3C-SiC (F-43m) was studied in MEAM (force field), where its cell volume equals 82.85 Å³ and its number of atoms in the cell equals 8.
Ta2NbTe4 (Pm) was studied in DFT-r2SCAN, where its cell volume (14 atoms) equals 367.9 Å³.
Within DFT-PBE, Cs12Ag2S5 (C2/m) is found to have a cell volume (38 atoms) of 2066 Å³.
Within PBE+U, K2NiP2O7 (P21212) is found to have a cell volume of 366.7 Å³ and a number of atoms in the cell of 24.
Na2U3F12 (P3) was studied in DFT-PBEsol, where its cell volume equals 238.7 Å³ and its number of atoms in the cell equals 17.
Within DFT-PBEsol, CsTa68S8 (P4/mmm) is found to have a cell volume (77 atoms) of 1459 Å³.
C8H10O4 (P-1) was studied in r2SCAN+rVV10, where its cell volume equals 375.8 Å³ and its number of atoms in the cell equals 44.
Within HISS, Ge4SnSSe4 (R3m) (remark: doubtful: it relaxed to a cell whose proportions differ from the given one's by over 8%) is found to have a cell volume (hexagonal axes) of 732.8 Å³ and a number of formula units Z of 3.
FeSn2 (I4/mcm) was studied in DFT-PBEsol (remark: not the ground state), where its cell volume equals 217.4 Å³, its number of atoms in the cell equals 12 and its volume per atom equals 18.12 Å³.
Cd4Sn3GeAs8 (I-4m2) was studied in PET-OMAD-S (machine-learned potential), where its cell volume equals 873.1 Å³ and its number of formula units Z equals 2.
Sn2ZnO3 (P-3m1) was studied in SevenNet-l3i5 (machine-learned potential), where its cell volume equals 84.08 Å³ and its number of formula units Z equals 1.
Ti2CuC (P63/mmc) was studied in DFT-r2SCAN, where its cell volume (Z = 2) equals 103.3 Å³.